First-principles data

Within Boltzmann equation in r2SCAN+rVV10, Hg2As3Br (C2/c) (temperature: 300) is found to have an average lattice thermal conductivity at 300 K from the Boltzmann transport equation with r2SCAN of 1.16 W m-1 K-1.
Within DFT (LDA), a sheet of VS2 (P-3m1) (2 layers) is found to have a cleavage energy of 0.32 J m-2.
Within DFT-PBEsol, Hf2C (P-3m1) is found to have a ratio of the largest to the smallest principal resistivity of 2.14, a phonon-limited resistivity along the most conductive direction at 300 K of 19.16 μΩ·cm and a 300 K nanowire resistivity for a square cross section 8 nm on a side of 31.6 μΩ·cm.
UMnSbN (P4/nmm) was studied in r2SCAN+rVV10, where its calculated bandgap energy equals 0.00 eV.